DFT (r2SCAN) predicts that Au4GaSnSb2 (I4/mmm) has a unscreened plasma energy of free electrons of 8.27 eV, a least unscreened plasma energy over polarisations of 7.84 eV, a lowest plasmon of 10.15 eV, a plasmonic quality −ε1/ε2 at 633 nm of 0.94, a sunlight absorbed by an opaque piece of 17 % and a daylight through a 10 nm film of 14 %.

DFT (r2SCAN) gives Y2In9Sn (P4/mmm) a unscreened plasma energy of free electrons of 5.33 eV, a least unscreened plasma energy over polarisations of 5.20 eV, a lowest plasmon of 11.92 eV, a plasmonic quality −ε1/ε2 at 633 nm of 1.1, a sunlight absorbed by an opaque piece of 21 % and a daylight through a 10 nm film of 16 %.

DFT (r2SCAN) gives LaCo2Ga9 (P6/mmm) a unscreened plasma energy of free electrons of 2.22 eV, a least unscreened plasma energy over polarisations of 2.10 eV, a lowest plasmon of 14.32 eV, a sunlight absorbed by an opaque piece of 39 %, a daylight through a 10 nm film of 14 % and a width of hyperbolic range of 0.00 eV.

r2SCAN+rVV10 gives BiSn4Se5 (I4, #79) a unscreened plasma energy of free electrons of 3.17 eV, a least unscreened plasma energy over polarisations of 2.43 eV, a lowest plasmon of 15.88 eV, a sunlight absorbed by an opaque piece of 42 %, a daylight through a 10 nm film of 11 % and a width of hyperbolic range of 0.00 eV.

DFT (r2SCAN) gives Ta2Mn3Al (P63/mmc, #194) a unscreened plasma energy of free electrons of 1.92 eV, a lowest plasmon of 19.98 eV, a sunlight absorbed by an opaque piece of 41 %, a daylight through a 10 nm film of 18 % and a mean interband ε2 from 800 to 2500 nm of 47.

DFT (r2SCAN) predicts that Sr3Pt4Ga7 (C2/m) has a unscreened plasma energy of free electrons of 3.69 eV, a least unscreened plasma energy over polarisations of 2.61 eV, a lowest plasmon of 13.12 eV, a plasmonic quality −ε1/ε2 at 633 nm of 0.56, a sunlight absorbed by an opaque piece of 33 % and a daylight through a 10 nm film of 26 %.

DFT (r2SCAN) predicts that CaRhAl4 (Pmma, #51) has a unscreened plasma energy of free electrons of 4.05 eV, a least unscreened plasma energy over polarisations of 3.39 eV, a lowest plasmon of 14.91 eV, a sunlight absorbed by an opaque piece of 45 %, a daylight through a 10 nm film of 16 % and a width of hyperbolic range of 0.00 eV.

DFT (r2SCAN) predicts that AgGa7 (Fm-3m) has a unscreened plasma energy of free electrons of 9.35 eV, a lowest plasmon of 13.62 eV, a plasmonic quality −ε1/ε2 at 633 nm of 2.4, a sunlight absorbed by an opaque piece of 9 %, a daylight through a 10 nm film of 9 % and a mean interband ε2 from 800 to 2500 nm of 91.

r2SCAN+rVV10 gives Cu3WTe4 (P-43m, #215) a unscreened plasma energy of free electrons of 1.77 eV, a lowest plasmon of 16.35 eV, a sunlight absorbed by an opaque piece of 64 %, a daylight through a 10 nm film of 28 % and a mean interband ε2 from 800 to 2500 nm of 3.3.

DFT (r2SCAN) predicts that Sc6Mg2CO (Fm-3m, #225) has a unscreened plasma energy of free electrons of 1.14 eV, a lowest plasmon of 12.20 eV, a sunlight absorbed by an opaque piece of 53 %, a daylight through a 10 nm film of 32 % and a mean interband ε2 from 800 to 2500 nm of 21.

DFT (r2SCAN) predicts that W2Ni6Ru (C2/m, #12) has a unscreened plasma energy of free electrons of 3.33 eV, a least unscreened plasma energy over polarisations of 2.98 eV, a lowest plasmon of 23.88 eV, a sunlight absorbed by an opaque piece of 34 %, a daylight through a 10 nm film of 11 % and a width of hyperbolic range of 0.00 eV.

DFT (r2SCAN) predicts that Ni2ZnAl (Fm-3m, #225) has a unscreened plasma energy of free electrons of 7.19 eV, a lowest plasmon of 16.28 eV, a plasmonic quality −ε1/ε2 at 633 nm of 0.56, a sunlight absorbed by an opaque piece of 36 %, a daylight through a 10 nm film of 43 % and a mean interband ε2 from 800 to 2500 nm of 6.8.

DFT (r2SCAN) predicts that TaNbVRh (P4mm) has a unscreened plasma energy of free electrons of 4.46 eV, a least unscreened plasma energy over polarisations of 3.64 eV, a lowest plasmon of 12.78 eV, a plasmonic quality −ε1/ε2 at 633 nm of 0.17, a sunlight absorbed by an opaque piece of 35 % and a daylight through a 10 nm film of 16 %.

DFT (r2SCAN) predicts that Pt6ZnGa (P4/mmm, #123) has a unscreened plasma energy of free electrons of 5.53 eV, a least unscreened plasma energy over polarisations of 5.43 eV, a lowest plasmon of 21.18 eV, a sunlight absorbed by an opaque piece of 37 %, a daylight through a 10 nm film of 12 % and a width of hyperbolic range of 0.00 eV.

DFT (r2SCAN) gives La4IrPtAg2 (P2/m, #10) a unscreened plasma energy of free electrons of 3.39 eV, a least unscreened plasma energy over polarisations of 3.21 eV, a lowest plasmon of 10.75 eV, a plasmonic quality −ε1/ε2 at 633 nm of 0.96, a sunlight absorbed by an opaque piece of 41 % and a daylight through a 10 nm film of 46 %.

DFT (r2SCAN) gives MgVPd2 (P4/mmm, #123) a unscreened plasma energy of free electrons of 3.13 eV, a lowest plasmon of 9.26 eV, a plasmonic quality −ε1/ε2 at 633 nm of 0.47, a sunlight absorbed by an opaque piece of 36 %, a daylight through a 10 nm film of 23 % and a mean interband ε2 from 800 to 2500 nm of 53.

DFT (r2SCAN) gives Cr2MnFeN (P4/mmm) a unscreened plasma energy of free electrons of 4.18 eV, a lowest plasmon of 12.87 eV, a sunlight absorbed by an opaque piece of 47 %, a daylight through a 10 nm film of 20 %, a width of hyperbolic range of 0.00 eV and a mean interband ε2 from 800 to 2500 nm of 18.

DFT (r2SCAN) gives Au9Zn4 (I4/m, #87) a unscreened plasma energy of free electrons of 7.69 eV, a least unscreened plasma energy over polarisations of 7.46 eV, a plasmonic quality −ε1/ε2 at 633 nm of 1.8, a sunlight absorbed by an opaque piece of 20 %, a daylight through a 10 nm film of 37 % and a width of hyperbolic range of 0.00 eV.

DFT (r2SCAN) gives PtSc6Se3S2 (C2/m, #12) a unscreened plasma energy of free electrons of 2.57 eV, a least unscreened plasma energy over polarisations of 1.96 eV, a lowest plasmon of 17.88 eV, a plasmonic quality −ε1/ε2 at 633 nm of 0.28, a sunlight absorbed by an opaque piece of 50 % and a daylight through a 10 nm film of 56 %.

DFT (r2SCAN) predicts that NiCu5 (Amm2) has a unscreened plasma energy of free electrons of 6.44 eV, a least unscreened plasma energy over polarisations of 6.38 eV, a plasmonic quality −ε1/ε2 at 633 nm of 0.74, a sunlight absorbed by an opaque piece of 28 %, a daylight through a 10 nm film of 27 % and a width of hyperbolic range of 0.00 eV.

DFT (r2SCAN) predicts that LaAu2Ga (P63/mmc) has a unscreened plasma energy of free electrons of 4.83 eV, a least unscreened plasma energy over polarisations of 3.48 eV, a lowest plasmon of 12.45 eV, a plasmonic quality −ε1/ε2 at 633 nm of 0.24, a sunlight absorbed by an opaque piece of 39 % and a daylight through a 10 nm film of 40 %.

DFT (r2SCAN) predicts that La2Rh4Ga3Ge (P-4m2) has a unscreened plasma energy of free electrons of 3.57 eV, a least unscreened plasma energy over polarisations of 2.33 eV, a lowest plasmon of 12.80 eV, a plasmonic quality −ε1/ε2 at 633 nm of 0.04, a sunlight absorbed by an opaque piece of 41 % and a daylight through a 10 nm film of 26 %.

DFT (r2SCAN) gives BaZnGa (P-6m2) a unscreened plasma energy of free electrons of 4.29 eV, a least unscreened plasma energy over polarisations of 2.01 eV, a lowest plasmon of 9.62 eV, a plasmonic quality −ε1/ε2 at 633 nm of 0.74, a sunlight absorbed by an opaque piece of 43 % and a daylight through a 10 nm film of 50 %.

DFT (r2SCAN) gives La2Pd5Cu2Ag (P4/mbm, #127) a unscreened plasma energy of free electrons of 2.60 eV, a least unscreened plasma energy over polarisations of 2.25 eV, a lowest plasmon of 8.46 eV, a sunlight absorbed by an opaque piece of 45 %, a daylight through a 10 nm film of 21 % and a width of hyperbolic range of 0.00 eV.

DFT (r2SCAN) predicts that Sr2Ir2In3 (C2/m, #12) has a unscreened plasma energy of free electrons of 3.11 eV, a least unscreened plasma energy over polarisations of 2.28 eV, a lowest plasmon of 11.64 eV, a plasmonic quality −ε1/ε2 at 633 nm of 0.21, a sunlight absorbed by an opaque piece of 45 % and a daylight through a 10 nm film of 38 %.

DFT (r2SCAN) predicts that Mg5Ag6Ge (Immm) has a unscreened plasma energy of free electrons of 6.11 eV, a least unscreened plasma energy over polarisations of 5.72 eV, a lowest plasmon of 9.07 eV, a plasmonic quality −ε1/ε2 at 633 nm of 0.94, a sunlight absorbed by an opaque piece of 24 % and a daylight through a 10 nm film of 22 %.

DFT (r2SCAN) gives Ni7Zn2Ga3 (Fmmm, #69) a unscreened plasma energy of free electrons of 4.98 eV, a least unscreened plasma energy over polarisations of 3.80 eV, a lowest plasmon of 16.34 eV, a plasmonic quality −ε1/ε2 at 633 nm of 0.56, a sunlight absorbed by an opaque piece of 38 % and a daylight through a 10 nm film of 35 %.

DFT (r2SCAN) gives ZrTiFe4 (F-43m, #216) a unscreened plasma energy of free electrons of 3.89 eV, a lowest plasmon of 9.35 eV, a plasmonic quality −ε1/ε2 at 633 nm of 0.08, a sunlight absorbed by an opaque piece of 40 %, a daylight through a 10 nm film of 17 % and a mean interband ε2 from 800 to 2500 nm of 36.

DFT (r2SCAN) predicts that Ca3Pt4Sn4 (I-43m, #217) has a unscreened plasma energy of free electrons of 3.19 eV, a lowest plasmon of 11.77 eV, a sunlight absorbed by an opaque piece of 47 %, a daylight through a 10 nm film of 29 % and a mean interband ε2 from 800 to 2500 nm of 23.

DFT (r2SCAN) predicts that Zr4AlGe7 (I-4m2, #119) has a unscreened plasma energy of free electrons of 2.71 eV, a least unscreened plasma energy over polarisations of 1.83 eV, a lowest plasmon of 17.69 eV, a sunlight absorbed by an opaque piece of 43 %, a daylight through a 10 nm film of 16 % and a width of hyperbolic range of 0.00 eV.

DFT (r2SCAN) predicts that Au14ZnSn (P4/mmm, #123) has a unscreened plasma energy of free electrons of 6.78 eV, a least unscreened plasma energy over polarisations of 6.48 eV, a plasmonic quality −ε1/ε2 at 633 nm of 1.7, a sunlight absorbed by an opaque piece of 22 %, a daylight through a 10 nm film of 45 % and a width of hyperbolic range of 0.00 eV.

DFT (r2SCAN) predicts that Hf3Mo2Zn (Cmmm) has a unscreened plasma energy of free electrons of 4.86 eV, a least unscreened plasma energy over polarisations of 4.15 eV, a lowest plasmon of 19.67 eV, a plasmonic quality −ε1/ε2 at 633 nm of 0.00, a sunlight absorbed by an opaque piece of 40 % and a daylight through a 10 nm film of 29 %.